Calculated properties

MACE-MPA-0 (machine-learned potential) run on Ni6Ge2Si (P-62m) finished: C44 = 91.76 GPa, isotropic Poisson ratio (VRH) = 0.340, polycrystalline P-wave velocity = 5.647 km s⁻¹, polycrystalline shear wave velocity = 2.778 km s⁻¹, Debye temperature from elastic constants = 410.0 K
r2SCAN run on HfMnRhPt (I-4m2) finished: (V_xx − V_yy)/V_zz at the Hf site = 0.00, principal component of the electric field gradient at the manganese site = 1.52 ×10²¹ V/m², (V_xx − V_yy)/V_zz at the Mn site = 0.00